Computed values

At the r²SCAN level, Sc4MgPd5 [P4/mmm] shows an interband ε2 (0.5 eV) of 52, an interband ε2 (0.75 eV) of 24, an interband ε2 (1 eV) of 18, an interband ε2 (1.25 eV) of 11, an interband ε2 (1.5 eV) of 8.6 and an interband ε2 (2 eV) of 5.8.
At the r²SCAN level, SrLaMg10 [Pmmm] shows an interband ε2 (3 eV) of 7.1 and an interband ε2 (5 eV) of 1.7.
At the r²SCAN level, Y3PdPt2 [Cmmm] shows an interband ε2 (3 eV) of 4.8 and an interband ε2 (5 eV) of 14.
At the r²SCAN level, monoclinic Mg4Zn7 shows an interband ε2 (3 eV) of 11 and an interband ε2 (5 eV) of 1.9.
According to r²SCAN, ordered Hf0.125Zr0.625Ti0.25 [Immm] has an interband ε2 (0.5 eV) of 93, an interband ε2 (0.75 eV) of 65, an interband ε2 (1 eV) of 46, an interband ε2 (1.25 eV) of 37, an interband ε2 (1.5 eV) of 33 and an interband ε2 (2 eV) of 24.
According to r²SCAN, Y3Zn7Ga4 [C2/m] has an interband ε2 (0.5 eV) of 51, an interband ε2 (0.75 eV) of 42, an interband ε2 (1 eV) of 40, an interband ε2 (1.25 eV) of 46, an interband ε2 (1.5 eV) of 36 and an interband ε2 (2 eV) of 25.
According to r²SCAN, Sc2Pd3Zn4 [C2/m] has an interband ε2 (0.5 eV) of 40, an interband ε2 (0.75 eV) of 40, an interband ε2 (1 eV) of 31, an interband ε2 (1.25 eV) of 32, an interband ε2 (1.5 eV) of 28 and an interband ε2 (2 eV) of 16.
According to r²SCAN, LaPtAg [Pmma] has an interband ε2 (0.5 eV) of 46, an interband ε2 (0.75 eV) of 33, an interband ε2 (1 eV) of 24, an interband ε2 (1.25 eV) of 20, an interband ε2 (1.5 eV) of 16 and an interband ε2 (2 eV) of 12.
According to r²SCAN, MgIr2Si [Fm-3m] has an interband ε2 (0.5 eV) of 16, an interband ε2 (0.75 eV) of 30, an interband ε2 (1 eV) of 31, an interband ε2 (1.25 eV) of 24, an interband ε2 (1.5 eV) of 21 and an interband ε2 (2 eV) of 16.
At the r²SCAN level, Ti3Nb2MoB4 [Amm2] shows an interband ε2 (3 eV) of 16 and an interband ε2 (5 eV) of 12.
At the r²SCAN level, Sr2Rh4ZnSn3 [P-4m2] shows an interband ε2 (3 eV) of 7.9 and an interband ε2 (5 eV) of 4.2.
According to r²SCAN, Y2AuZn16 [R3m] has an interband ε2 (0.5 eV) of 129, an interband ε2 (0.75 eV) of 65, an interband ε2 (1 eV) of 41, an interband ε2 (1.25 eV) of 30, an interband ε2 (1.5 eV) of 27 and an interband ε2 (2 eV) of 23.
According to r²SCAN, Ca2Cu7Al12 [P-3] has an interband ε2 (3 eV) of 15 and an interband ε2 (5 eV) of 4.6.
According to r²SCAN, La2Rh3CuAs4 [P-4m2] has an interband ε2 (3 eV) of 12 and an interband ε2 (5 eV) of 8.5.
According to r²SCAN, Sc2MgRh5Si2 [P4/mbm] has an interband ε2 (3 eV) of 12 and an interband ε2 (5 eV) of 8.5.
At the r²SCAN level, Sc2RuZn3 [R-3m] shows an interband ε2 (3 eV) of 12 and an interband ε2 (5 eV) of 6.6.
According to r²SCAN, BaIn2Si2 [Cmcm] has an interband ε2 (0.5 eV) of 12, an interband ε2 (0.75 eV) of 10, an interband ε2 (1 eV) of 9.3, an interband ε2 (1.25 eV) of 10, an interband ε2 (1.5 eV) of 14 and an interband ε2 (2 eV) of 22.
At the r²SCAN level, V6W5Ge [Immm] shows an interband ε2 (3 eV) of 24 and an interband ε2 (5 eV) of 19.
According to r²SCAN, Ba4In2P [I4/mmm] has an interband ε2 (3 eV) of 8.7 and an interband ε2 (5 eV) of 5.6.
At the r²SCAN level, Hf2MnGa [P4/mmm] shows an interband ε2 (0.5 eV) of 24, an interband ε2 (0.75 eV) of 17, an interband ε2 (1 eV) of 15, an interband ε2 (1.25 eV) of 17, an interband ε2 (1.5 eV) of 23 and an interband ε2 (2 eV) of 30.
At the r²SCAN level, Mg3Zr5 [Pmm2] shows an interband ε2 (3 eV) of 13 and an interband ε2 (5 eV) of 5.3.
At the r²SCAN level, Ba2InGe3 [Cm] shows an interband ε2 (3 eV) of 16 and an interband ε2 (5 eV) of 8.0.
At the r²SCAN level, Sr3Mg4Ga4 [Immm] shows an interband ε2 (0.5 eV) of 38, an interband ε2 (0.75 eV) of 37, an interband ε2 (1 eV) of 29, an interband ε2 (1.25 eV) of 18, an interband ε2 (1.5 eV) of 19 and an interband ε2 (2 eV) of 11.
At the r²SCAN level, Ta2AgAl3 [P63/mmc] shows an interband ε2 (0.5 eV) of 45, an interband ε2 (0.75 eV) of 48, an interband ε2 (1 eV) of 37, an interband ε2 (1.25 eV) of 28, an interband ε2 (1.5 eV) of 24 and an interband ε2 (2 eV) of 22.